When C24H40N2O4 (P-1) is calculated with r2SCAN+rVV10, the elastic constant C44 is 5.3 GPa, the elastic constant C55 is 2.8 GPa, the elastic constant C66 is 6.3 GPa, the elastic constant C14 is 2.1 GPa, the elastic constant C15 is -0.1 GPa and the elastic constant C16 is 2.8 GPa.

When monoclinic MnNiO7V2 (C2) is calculated with r2SCAN+U, the elastic constant C46 is -3.0 GPa.

When monoclinic O9Pb3Ti2Zr (Cm) is calculated with r²SCAN, the elastic constant C11 is 118 GPa, the elastic constant C12 is 66.3 GPa, the elastic constant C13 is 64.7 GPa, the elastic constant C22 is 250 GPa, the elastic constant C23 is 78.1 GPa and the elastic constant C33 is 231 GPa.

When V12PdSi3 (Pmmm) is calculated with r²SCAN, the elastic constant C11 is 328 GPa, the elastic constant C12 is 126 GPa, the elastic constant C13 is 133 GPa, the elastic constant C22 is 359 GPa, the elastic constant C23 is 119 GPa and the elastic constant C33 is 347 GPa.

We ran r2SCAN+U on Cr(BF4)F (C2/c) and found that its elastic constant C44 is 1.3 GPa, its elastic constant C55 is 22.0 GPa, its elastic constant C66 is 4.4 GPa, its elastic constant C15 is 2.1 GPa, its elastic constant C25 is 7.2 GPa and its elastic constant C35 is -21.0 GPa.

We ran r2SCAN+rVV10 on orthorhombic ErRbTe3Zn (Cmcm) and found that its elastic constant C11 is 62.7 GPa, its elastic constant C12 is 14.2 GPa, its elastic constant C13 is 9.6 GPa, its elastic constant C22 is 28.9 GPa, its elastic constant C23 is 10.2 GPa and its elastic constant C33 is 71.8 GPa.

We ran r²SCAN on Ca5GaSi2 (I4/mcm) and found that its elastic constant C11 is 81.0 GPa, its elastic constant C12 is 24.9 GPa, its elastic constant C13 is 21.5 GPa, its elastic constant C33 is 56.9 GPa, its elastic constant C44 is 22.3 GPa and its elastic constant C66 is 41.3 GPa.

We ran r²SCAN on Ba5TiN4F2 (Amm2) and found that its elastic constant C11 is 94.4 GPa, its elastic constant C12 is 50.9 GPa, its elastic constant C13 is 38.6 GPa, its elastic constant C22 is 80.4 GPa, its elastic constant C23 is 38.4 GPa and its elastic constant C33 is 121 GPa.

When triclinic magnesium disulfate (MgS2O7) (P-1) is calculated with r²SCAN, the elastic constant C44 is 27.0 GPa, the elastic constant C55 is 34.8 GPa, the elastic constant C66 is 18.1 GPa, the elastic constant C14 is -1.1 GPa, the elastic constant C15 is 0.7 GPa and the elastic constant C16 is -11.6 GPa.

We ran r²SCAN on rhombohedral Hf6InN (R-3) and found that its elastic constant C11 is 212 GPa, its elastic constant C12 is 88.1 GPa, its elastic constant C13 is 84.3 GPa, its elastic constant C33 is 245 GPa, its elastic constant C44 is 59.9 GPa and its elastic constant C14 is 9.6 GPa.

We ran r2SCAN+U on HoCrO3 (Pnma) and found that its elastic constant C11 is 362 GPa, its elastic constant C12 is 139 GPa, its elastic constant C13 is 172 GPa, its elastic constant C22 is 355 GPa, its elastic constant C23 is 125 GPa and its elastic constant C33 is 328 GPa.

We ran r²SCAN on rhombohedral Ba9O24Sc2Si6 (R-3) and found that its elastic constant C11 is 166 GPa, its elastic constant C12 is 59.8 GPa, its elastic constant C13 is 44.8 GPa, its elastic constant C33 is 174 GPa, its elastic constant C44 is 46.7 GPa and its elastic constant C14 is -0.8 GPa.

We ran r2SCAN+rVV10 on orthorhombic C14H6CuN7 (C222_1) (remark: elastically unstable) and found that its elastic constant C11 is 16.6 GPa, its elastic constant C12 is 8.8 GPa, its elastic constant C13 is 11.8 GPa, its elastic constant C22 is 11.9 GPa, its elastic constant C23 is 4.8 GPa and its elastic constant C33 is 18.1 GPa.

When monoclinic Ag5F2Se2 (C2/m) is calculated with r²SCAN, the elastic constant C44 is 7.3 GPa, the elastic constant C55 is 28.1 GPa, the elastic constant C66 is 1.4 GPa, the elastic constant C15 is 3.4 GPa, the elastic constant C25 is 11.7 GPa and the elastic constant C35 is 6.8 GPa.

We ran r2SCAN+rVV10 on C2H10AlB5N2O10 (Pc) and found that its elastic constant C11 is 153 GPa, its elastic constant C12 is 24.3 GPa, its elastic constant C13 is 37.4 GPa, its elastic constant C22 is 37.7 GPa, its elastic constant C23 is 25.8 GPa and its elastic constant C33 is 51.3 GPa.

When Y2GaAl (P21/m) is calculated with r²SCAN, the elastic constant C44 is 68.3 GPa, the elastic constant C55 is 38.7 GPa, the elastic constant C66 is 47.7 GPa, the elastic constant C15 is -4.3 GPa, the elastic constant C25 is 7.7 GPa and the elastic constant C35 is -8.9 GPa.

When orthorhombic Ba2PtSi3 (Pmm2) is calculated with r²SCAN, the elastic constant C11 is 110 GPa, the elastic constant C12 is 36.8 GPa, the elastic constant C13 is 55.9 GPa, the elastic constant C22 is 109 GPa, the elastic constant C23 is 26.8 GPa and the elastic constant C33 is 145 GPa.

When hexagonal MgRuY (P-62m) is calculated with r²SCAN, the elastic constant C11 is 126 GPa, the elastic constant C12 is 58.1 GPa, the elastic constant C13 is 73.6 GPa, the elastic constant C33 is 124 GPa and the elastic constant C44 is 54.6 GPa.

When trigonal BiF6Mg (P-31c) is calculated with r²SCAN, the elastic constant C11 is 48.8 GPa, the elastic constant C12 is 15.4 GPa, the elastic constant C13 is 28.0 GPa, the elastic constant C33 is 86.1 GPa, the elastic constant C44 is 42.7 GPa and the elastic constant C15 is 5.2 GPa.

When monoclinic Al2Pd8Te (C2/m) is calculated with r²SCAN, the elastic constant C46 is 3.5 GPa.

We ran r²SCAN on hexagonal LuPPt (P-6m2) and found that its elastic constant C11 is 255 GPa, its elastic constant C12 is 184 GPa, its elastic constant C13 is 83.5 GPa, its elastic constant C33 is 164 GPa and its elastic constant C44 is 53.9 GPa.

When tetragonal AgGeMn2Te4 (I-42m) is calculated with r2SCAN+rVV10, the elastic constant C11 is 53.2 GPa, the elastic constant C12 is 37.2 GPa, the elastic constant C13 is 37.0 GPa, the elastic constant C33 is 49.4 GPa, the elastic constant C44 is 13.3 GPa and the elastic constant C66 is 13.7 GPa.

When triclinic Ba13In2 (P-1) is calculated with r²SCAN, the elastic constant C45 is 0.2 GPa, the elastic constant C46 is 1.0 GPa and the elastic constant C56 is -1.0 GPa.

When orthorhombic SZnZr3 (Cmcm) is calculated with r²SCAN, the elastic constant C44 is 46.7 GPa, the elastic constant C55 is 62.8 GPa and the elastic constant C66 is 86.0 GPa.

We ran r2SCAN+rVV10 on triclinic C4H14F2N2O10P2U2 (P-1) and found that its elastic constant C24 is 18.6 GPa, its elastic constant C25 is 3.8 GPa, its elastic constant C26 is -3.2 GPa, its elastic constant C34 is 11.2 GPa, its elastic constant C35 is 8.7 GPa and its elastic constant C36 is -0.6 GPa.

When triclinic Ge7Si9 (P1) is calculated with r²SCAN, the elastic constant C24 is 0.0 GPa, the elastic constant C25 is 0.0 GPa, the elastic constant C26 is 0.0 GPa, the elastic constant C34 is 0.0 GPa, the elastic constant C35 is 0.0 GPa and the elastic constant C36 is -0.1 GPa.

We ran r2SCAN+U on Magnéli phase Ti6O11 (P-1) and found that its elastic constant C44 is 83.9 GPa, its elastic constant C55 is 106 GPa, its elastic constant C66 is 98.8 GPa, its elastic constant C14 is -11.5 GPa, its elastic constant C15 is -12.6 GPa and its elastic constant C16 is -29.9 GPa.

When orthorhombic Ba8CaMg2 (Immm) is calculated with r²SCAN, the elastic constant C44 is 4.8 GPa, the elastic constant C55 is 8.5 GPa and the elastic constant C66 is 5.0 GPa.

We ran r2SCAN+U on monoclinic GdNiO2 (C2/m) and found that its elastic constant C44 is 4.2 GPa, its elastic constant C55 is 14.5 GPa, its elastic constant C66 is 53.9 GPa, its elastic constant C15 is 8.9 GPa, its elastic constant C25 is 2.2 GPa and its elastic constant C35 is 16.9 GPa.

When orthorhombic CaGa2Pd (Cmcm) is calculated with r²SCAN, the elastic constant C44 is 25.9 GPa, the elastic constant C55 is 58.6 GPa and the elastic constant C66 is 21.6 GPa.

When Ag3Sb (Pmm2) is calculated with r²SCAN, the elastic constant C11 is 88.1 GPa, the elastic constant C12 is 69.9 GPa, the elastic constant C13 is 76.3 GPa, the elastic constant C22 is 128 GPa, the elastic constant C23 is 67.9 GPa and the elastic constant C33 is 90.0 GPa.

We ran r2SCAN+U on CaLa2CoO6 (P-1) and found that its elastic constant C11 is 195 GPa, its elastic constant C12 is 109 GPa, its elastic constant C13 is 117 GPa, its elastic constant C22 is 199 GPa, its elastic constant C23 is 110 GPa and its elastic constant C33 is 193 GPa.